Computed values

## La2Ru2Cu (C2/c)
r2SCAN results
distance to the convex hull: 77 meV atom⁻¹
cohesive energy: 5.00 eV/atom
total DOS at the Fermi energy: 0.58 per eV per atom
bare Sommerfeld coefficient: 6.85 mJ/(mol K²)
crystal density: 8.51 g/cc

## YCo2GeB (I4mm)
r2SCAN results
distance to the convex hull: 68 meV atom⁻¹
cohesive energy: 5.20 eV/atom
total DOS at the Fermi energy: 0.47 per eV per atom
bare Sommerfeld coefficient: 5.55 mJ/(mol K²)
crystal density: 7.16 g/cc

## Ba3ZrOs2O9 (P63/mmc)
r2SCAN results
distance to the convex hull: 12 meV atom⁻¹
cohesive energy: 6.09 eV/atom
total DOS at the Fermi energy: 0.45 per eV per atom
bare Sommerfeld coefficient: 15.8 mJ/(mol K²)
crystal density: 8.14 g/cc
formation energy E_f calculated with spin–orbit coupling (SOC): -2.527 eV/atom

## Ni3Pd2Pt6 (P-1)
r2SCAN results
distance to the convex hull: 64 meV atom⁻¹
cohesive energy: 5.17 eV/atom
total DOS at the Fermi energy: 0.88 per eV per atom
bare Sommerfeld coefficient: 22.8 mJ/(mol K²)
crystal density: 16.55 g/cc
formation energy E_f calculated with spin–orbit coupling (SOC): -0.050 eV/atom

## Ba5In2Sb (I4/mcm)
r2SCAN results
distance to the convex hull: 16 meV atom⁻¹
cohesive energy: 2.91 eV/atom
total DOS at the Fermi energy: 0.54 per eV per atom
bare Sommerfeld coefficient: 10.08 mJ/(mol K²)
crystal density: 4.94 g/cc
formation energy E_f calculated with spin–orbit coupling (SOC): -0.722 eV/atom

## Ca2YSe3 (Immm)
r2SCAN+rVV10 results
distance to the convex hull: 20 meV atom⁻¹
cohesive energy: 5.03 eV/atom
total DOS at the Fermi energy: 0.30 per eV per atom
bare Sommerfeld coefficient: 4.20 mJ/(mol K²)
crystal density: 4.54 g/cc

## Ba4Ag3Au (Pmm2)
r2SCAN results
distance to the convex hull: 5 meV atom⁻¹
cohesive energy: 2.92 eV/atom
total DOS at the Fermi energy: 0.76 per eV per atom
bare Sommerfeld coefficient: 14.32 mJ/(mol K²)
crystal density: 6.23 g/cc
formation energy E_f calculated with spin–orbit coupling (SOC): -0.391 eV/atom

## SmNiGa4 (Cmcm)
r2SCAN results
distance to the convex hull: 18 meV atom⁻¹
total DOS at the Fermi energy: 0.31 per eV per atom
bare Sommerfeld coefficient: 4.38 mJ/(mol K²)
crystal density: 7.85 g/cc

## Sr2CaSnN (P4/mmm)
r2SCAN+rVV10 results
distance to the convex hull: 28 meV atom⁻¹
cohesive energy: 3.74 eV/atom
total DOS at the Fermi energy: 0.57 per eV per atom
bare Sommerfeld coefficient: 6.70 mJ/(mol K²)
crystal density: 4.35 g/cc
formation energy E_f calculated with spin–orbit coupling (SOC): -0.871 eV/atom

## Ce2MgSi2 (P4/mbm)
r2SCAN results
distance to the convex hull: 0.0 meV atom⁻¹
cohesive energy: 4.47 eV/atom
total DOS at the Fermi energy: 0.64 per eV per atom
bare Sommerfeld coefficient: 7.55 mJ/(mol K²)
crystal density: 4.99 g/cc

## Y4Rh4Ge3 (C2/c)
r2SCAN results
distance to the convex hull: 0.0 meV atom⁻¹
cohesive energy: 5.56 eV/atom
total DOS at the Fermi energy: 0.42 per eV per atom
bare Sommerfeld coefficient: 10.9 mJ/(mol K²)
crystal density: 7.72 g/cc

## La3Co7C2 (R-3m)
r2SCAN results
distance to the convex hull: 151 meV atom⁻¹
cohesive energy: 4.98 eV/atom
total DOS at the Fermi energy: 0.35 per eV per atom
bare Sommerfeld coefficient: 9.8 mJ/(mol K²)
crystal density: 8.72 g/cc

## Ca2AgIn (Pmma)
r2SCAN results
distance to the convex hull: 19 meV atom⁻¹
cohesive energy: 2.79 eV/atom
total DOS at the Fermi energy: 0.57 per eV per atom
bare Sommerfeld coefficient: 5.40 mJ/(mol K²)
crystal density: 4.72 g/cc

## Na3NpGe2Se6 (C2/m)
r2SCAN+rVV10 results
distance to the convex hull: 79 meV atom⁻¹
cohesive energy: 3.72 eV/atom
total DOS at the Fermi energy: 0.29 per eV per atom
bare Sommerfeld coefficient: 8.3 mJ/(mol K²)
crystal density: 5.33 g/cc
formation energy E_f calculated with spin–orbit coupling (SOC): -0.999 eV/atom

## LaNi2BiSb (P4/nmm)
r2SCAN results
distance to the convex hull: 33 meV atom⁻¹
cohesive energy: 4.21 eV/atom
total DOS at the Fermi energy: 0.48 per eV per atom
bare Sommerfeld coefficient: 5.70 mJ/(mol K²)
crystal density: 9.21 g/cc
formation energy E_f calculated with spin–orbit coupling (SOC): -0.578 eV/atom

## Hf2Zn3In3 (Pmmm)
r2SCAN results
distance to the convex hull: 11 meV atom⁻¹
cohesive energy: 3.27 eV/atom
total DOS at the Fermi energy: 0.26 per eV per atom
bare Sommerfeld coefficient: 4.96 mJ/(mol K²)
crystal density: 9.96 g/cc
formation energy E_f calculated with spin–orbit coupling (SOC): -0.233 eV/atom

## Pt5AgZn4 (P4/mmm)
r2SCAN results
distance to the convex hull: 6 meV atom⁻¹
cohesive energy: 4.23 eV/atom
total DOS at the Fermi energy: 0.25 per eV per atom
bare Sommerfeld coefficient: 5.9 mJ/(mol K²)
crystal density: 15.35 g/cc
formation energy E_f calculated with spin–orbit coupling (SOC): -0.483 eV/atom

## SrRhAgP (P4/nmm)
r2SCAN results
distance to the convex hull: 122 meV atom⁻¹
cohesive energy: 4.12 eV/atom
total DOS at the Fermi energy: 0.35 per eV per atom
bare Sommerfeld coefficient: 3.36 mJ/(mol K²)
crystal density: 6.40 g/cc

## Ge4Te2SeS (Fmm2)
r2SCAN+rVV10 results
distance to the convex hull: 100 meV atom⁻¹
cohesive energy: 3.45 eV/atom
total DOS at the Fermi energy: 0.004 per eV per atom
bare Sommerfeld coefficient: 0.072 mJ/(mol K²)
crystal density: 5.52 g/cc
formation energy E_f calculated with spin–orbit coupling (SOC): -0.065 eV/atom

## GdYBiO2 (I4mm)
r2SCAN results
distance to the convex hull: 0.0 meV atom⁻¹
cohesive energy: 6.12 eV/atom
total DOS at the Fermi energy: 0.12 per eV per atom
bare Sommerfeld coefficient: 1.45 mJ/(mol K²)
crystal density: 7.89 g/cc
formation energy E_f calculated with spin–orbit coupling (SOC): -2.903 eV/atom

## Ti4Sb3 (I-43d)
r2SCAN results
distance to the convex hull: 30 meV atom⁻¹
cohesive energy: 4.30 eV/atom
total DOS at the Fermi energy: 0.88 per eV per atom
bare Sommerfeld coefficient: 14.56 mJ/(mol K²)
crystal density: 6.73 g/cc
formation energy E_f calculated with spin–orbit coupling (SOC): -0.536 eV/atom

## Sr2AuUS5 (Cmc21)
r2SCAN results
distance to the convex hull: 54 meV atom⁻¹
cohesive energy: 4.72 eV/atom
total DOS at the Fermi energy: 0.33 per eV per atom
bare Sommerfeld coefficient: 7.02 mJ/(mol K²)
crystal density: 5.87 g/cc
formation energy E_f calculated with spin–orbit coupling (SOC): -1.704 eV/atom

## NiCu6Zn12 (R-3)
r2SCAN results
distance to the convex hull: 33 meV atom⁻¹
cohesive energy: 2.51 eV/atom
total DOS at the Fermi energy: 0.28 per eV per atom
bare Sommerfeld coefficient: 12.3 mJ/(mol K²)
crystal density: 8.21 g/cc

## Sc8FeAl2 (C2/m)
r2SCAN results
distance to the convex hull: 84 meV atom⁻¹
cohesive energy: 4.16 eV/atom
total DOS at the Fermi energy: 0.72 per eV per atom
bare Sommerfeld coefficient: 18.7 mJ/(mol K²)
crystal density: 3.31 g/cc